formula & space group & theory & wire-grid polarizer extinction ratio at 193 nm [dB] & wire-grid transmittance T at λ = 193 nm [%] \\
\hline
tetragonal Cr$_5$B$_3$ & I4/mcm & Meep, on r2SCAN & 19.0 & 30 \\